Computed values

Calculations on substitutional P on the Se site in lanthanum diselenide (LaSe2) [P2_1/c] (at (0.5, 0.68, 0.38), Wyckoff 4e, for the growth condition that minimizes the defect's E_f) with r²SCAN+rVV10 with HSE06 band edges yield a formation energy at the VBM for charge state +1 of 1.37 eV, a formation energy at the VBM for charge state 0 of 0.59 eV and a formation energy at the VBM for charge state -1 of 0.59 eV. With r2SCAN meta-GGA, we obtain for Ti4CrSb2 [I4/mcm] a D(EF) of 0.28 per eV per atom. With Meep, on r²SCAN+U with the gap of HSE06, we obtain for SrV4O10 [P-1] a 248 nm extinction ratio as a wire-grid polarizer of 14.5 dB and a WGP transmittance at 248 nm of 59 %. With r2SCAN meta-GGA, we obtain for potassium hexafluorogallate (K3GaF6) [R-3] a Ga–F nearest-neighbor distance of 1.90 angstrom and a K–F nearest-neighbor distance of 2.54 angstrom.